PBEsol predicts that L21 GdInPd<sub>2</sub> ((001) in-plane biaxial strain of +2%) has a minimum optical phonon frequency ω<sub>min</sub> at the Γ point (imaginary modes negative) of 67.74 cm^-1.
r2SCAN+U+rVV10 gives CuAu2F8 [P-1] a net magnetic moment μ of 0.00 μB/atom.
HSE06 gives the Si<sub>Al</sub> defect in Ag<sub>2</sub>AlGaS<sub>4</sub> [I-4] a transition level ε(1+/0) measured from the VBM of 2.66 eV and a transition level ε(1+/0) measured down from the CBM of 0.04 eV.
PBEsol predicts that FeMn<sub>3</sub>Ni<sub>4</sub> [I4/mmm] has a net magnetic moment μ of 2.01 μB/atom.
r2SCAN+rVV10 predicts that the (10-11) surface of GdO [R-3m] (remark: may be polar) has an E<sub>surf</sub> of 1.15 J/m2.
r2SCAN with spin–orbit coupling predicts that Co6AlGe [P4/mmm] has a total spin magnetisation (μ₀M_spin) of 1.17 T.
r2SCAN+U predicts that LaNiO<sub>6</sub>RuSr [Pc] has a root-mean-square displacement of nickel atoms along a at 298 K of 0.065 Å, an RMS atomic displacement (Ni, b axis, 298 K) of 0.065 Å, a √⟨u_c²⟩ of Ni at 298 K of 0.063 Å, a root-mean-square displacement of ruthenium atoms along a at 298 K of 0.055 Å, an RMS atomic displacement (Ru, b axis, 298 K) of 0.056 Å and a √⟨u_c²⟩ of Ru at 298 K of 0.055 Å.
r2SCAN+rVV10 gives InSbS3 [Pnma] (remark: with a line 69% as strong at 52 cm⁻¹) a frequency of the most intense Raman mode above 50 cm⁻¹ of 288 cm^-1.
r2SCAN+rVV10 predicts that I-4 Ni3P(110) on Fm-3m BaF2(111), fit 2 (remark: this method failed a lab check: work of separation) has a work of separation W<sub>sep</sub> of 0.536 J/m2.
PBEsol gives GeSi<sub>3</sub>Ta<sub>3</sub>Zr [Pm] a V/N of 15.8 Å³ per atom.
r2SCAN gives Ti3WCu2 [P4/mmm] a d<sub>NN</sub>(Ti–Cu) of 2.68 Å and a d<sub>NN</sub>(Ti–W) of 2.69 Å.
r2SCANh gives O<sub>24</sub>P<sub>6</sub>TaTeTi<sub>2</sub> [R3] a calculated energy gap including spin-orbit interaction of 2.35 eV.